{"formula": "CsTlBiBr5", "sg": "Ima2", "xc": "r²SCAN+rVV10", "cell volume V [Å³]": 1115, "number of formula units Z": 4}
{"formula": "tetragonal rutile SnO2", "xc": "PBEsol", "conventional cell volume [Å³]": 73.13, "number of atoms in the cell": 6, "volume per atom [Å³]": 12.19}
{"formula": "Cd5S2Se2Te", "sg": "I-4m2", "xc": "LDA", "conventional cell volume [Å³]": 541.6, "number of formula units Z": 2}
{"formula": "delta-Pd2Al3", "xc": "LDA", "cell volume V [Å³]": 77.01, "number of formula units Z": 1}
{"formula": "C16H17ClO4", "sg": "P-1", "xc": "r²SCAN+rVV10", "volume of the unit cell [Å³]": 720.5, "number of atoms in the cell": 76, "volume per atom [Å³]": 9.480}
{"formula": "Ba3SrNiO5", "sg": "P4/nmm", "xc": "r²SCAN+U", "volume of the unit cell (20 atoms) [Å³]": 360.6, "volume per atom [Å³]": 18.03}
{"formula": "AgCdGaTe3", "sg": "Cc", "xc": "r²SCAN+rVV10", "volume of the unit cell [Å³]": 758.6, "number of atoms in the cell": 24}
{"formula": "Fe3Ir2Ni5", "sg": "P3m1", "xc": "MACE-MPA-0 (machine-learned potential)", "unit cell volume [Å³]": 122.9, "number of atoms in the cell": 10}